r2SCAN meta-GGA predicts that Zn3P2 [I-42d] has a unit-cell volume of 361.6 Å³ and a number of atoms in the cell of 20.